1L-SnSe$_{2}$ contacted by TiN(110) / r²SCAN+rVV10 with HSE06 band edges (remark: the sheet didn't stay whole; this method failed a lab check: a barrier's change between two contacts, against spectra) / Schottky barrier height for electrons 0.00302 eV / Schottky barrier height for holes 1.43 eV
hexagonal Mg(10$\bar{1}$0)/hexagonal NaO(0001) stack / r²SCAN+rVV10 with HSE06 band edges (remark: this method failed a lab check: a barrier's change between two metals on one substrate) / Schottky barrier height for electrons 1.14 eV / Schottky barrier height for holes 2.84 eV